Simulation summary

Compound	Space group	Method	Color coordinate L*	CIE 1976 a* coordinate	CIELAB b*	C*ab
Ba₄AgAuI₂	P2/m	r2SCAN+rVV10	52	14	9	17
Mo₂Rh₃Ir₃	Pm	r2SCAN	84	0.00	-2	2
Sc₄Ni₂PtCu	R3̄m	r2SCAN	68	2	7	7
Ti₄PN₃	P6₃/mmc	r2SCAN	84	2	13	13
Y₂Ni₃PdGe₄	P4̄m2	r2SCAN	74	4	5	6
BaCuGaGe₂	I4̄m2	r2SCAN	79	-2	3	3
Pd₆Au₅As	Immm	r2SCAN	81	1	6	6
Mg4Ir2In5	P2/m	r2SCAN	87	0.00	4	4
Ag₂MgTeS₄	Imma	r2SCAN	76	-1	-6	6
Ni₃Ir	Pmm2	r2SCAN	87	0.00	1	1
LaYCu₄	Immm	r2SCAN	83	9	21	23
TiMnFeSb	F-43m	r2SCAN	80	2	5	5
Sc₅IrAu₄	P4/mmm	r2SCAN	66	13	12	18
Ni₂Ir	P3̄m1	r2SCAN	86	2	-1	2
YTaN₂	R3̄m	r2SCAN	90	-2	11	12
TaNi₇As₂	I4/mmm	r2SCAN	82	1	5	5